hybrid DFT (HSE06) gives IrSc4Mg3 (P4/mmm) (remark: doubtful) a magnetic moment of 0.13 μB per formula unit.
DFT (r2SCAN) gives HoTiGe (P4/nmm) (remark: 4f moments left out) a net moment per formula unit of 0.49 μB.
r²SCAN+rVV10 gives Cs3Ac2US6 (C2/m) a total magnetic moment per formula unit of 0.00 μ_B.
r²SCAN+rVV10 predicts that Cu2GaAlSe4 (P2221) has a magnetic moment of 0.00 μB per formula unit.
r²SCANh predicts that La3Ga5SiO14 (P3) has a total magnetic moment of 0.00 μB/formula unit.
r²SCAN+rVV10 predicts that RuCaK2H6 (Fm-3m) has a magnetic moment per formula unit of 0.00 μB.
r²SCAN+rVV10 predicts that AcTeI (P4/nmm) has a net magnetic moment of 0.00 μB/formula unit.
DFT (r2SCAN) gives LiScO2 (P4/nmm) a net magnetic moment of 0.00 μB per formula unit.
DFT (r2SCAN) predicts that ReWCaCsO8 (P2/c) has a total magnetic moment per formula unit of 0.00 μB.
PBE0 gives HfSnO4 (Pmc21) a magnetic moment per formula unit of 0.00 μB.
DFT (r2SCAN) gives RuLaCa2O6 (Pc) a total magnetic moment of 0.00 μB/formula unit.
DFT (r2SCAN) gives TiNbO4 (Pnc2) a net magnetic moment of 1.00 μB per formula unit.